C4H4Br2CuN8O6 in P21/c by r2SCAN+rVV10 → magnetic moment on the copper atom 0.68 μ_B
Rb6MnI8 in No. 148 by r2SCAN+U+rVV10 → magnetic moment on the manganese atom 4.67 μ_B
BaAcMnS4 in Cmcm by r2SCAN → magnetic moment on the manganese atom 3.65 μ_B
Li4MnBr6F in No. 216 by r2SCAN+U+rVV10 → magnetic moment on the manganese atom 4.16 μ_B, magnetic moment on the bromine atom -0.05 μ_B
MnCrSe4 in No. 10 by r2SCAN+rVV10 → magnetic moment on the manganese atom 3.26 μ_B, magnetic moment on the chromium atom 2.72 μ_B
Tl2CrPu3O12 in No. 12 by r2SCAN+U → magnetic moment on the chromium atom 2.28 μ_B
Sc3Sn in P63/mmc by r2SCAN → magnetic moment on the scandium atom 0.57 μ_B, magnetic moment on the tin atom -0.10 μ_B
Mn2FePd5 in No. 139 by r2SCAN → magnetic moment on the manganese atom 4.12 μ_B, magnetic moment on the iron atom -3.48 μ_B
CrIrBr6 in No. 5 by r2SCAN+U+rVV10 → magnetic moment on the chromium atom 2.91 μ_B
V4Fe3Ru in No. 123 by r2SCAN → magnetic moment on the vanadium atom -0.79 μ_B, magnetic moment on the ruthenium atom 0.33 μ_B
NiZr6Br15 in Im-3m by r2SCAN+rVV10 → magnetic moment on the nickel atom 0.34 μ_B, magnetic moment on the zirconium atom 0.06 μ_B
Y2MgFe in No. 123 by r2SCAN → magnetic moment on the yttrium atom -0.20 μ_B, magnetic moment on the iron atom 2.76 μ_B
BaMoF6 in No. 148 by r2SCAN+U → magnetic moment on the molybdenum atom 1.12 μ_B
KU(PO4)2 in R-3 by r2SCAN+U → magnetic moment on the uranium atom 0.92 μ_B
CuNiFe4O8 in No. 12 by r2SCAN+U → magnetic moment on the copper atom 0.62 μ_B, magnetic moment on the nickel atom 1.65 μ_B
EuAlSn in P63/mmc by r2SCAN → magnetic moment on the tin atom -0.04 μ_B
MnPd7Te2 in I4/mmm by r2SCAN → magnetic moment on the manganese atom 4.28 μ_B
BaMnRhO6 in P312 by r2SCAN → magnetic moment on the manganese atom 2.33 μ_B, magnetic moment on the rhodium atom -1.10 μ_B, magnetic moment on the oxygen atom -0.19 μ_B
K3GdAt6 in No. 5 by r2SCAN+rVV10 → magnetic moment on the gadolinium atom 7.03 μ_B
MoPt7 in No. 139 by r2SCAN → magnetic moment on the molybdenum atom 0.60 μ_B
HgUBr3 in No. 148 by r2SCAN+rVV10 → magnetic moment on the uranium atom 2.76 μ_B
Ca3PaN4 in No. 13 by r2SCAN → magnetic moment on the protactinium atom 0.10 μ_B
Am3N2 in No. 164 by r2SCAN+rVV10 → magnetic moment on the nitrogen atom -0.25 μ_B
CeRu2P2 in No. 139 by r2SCAN → magnetic moment on the cerium atom 0.71 μ_B, magnetic moment on the ruthenium atom -0.05 μ_B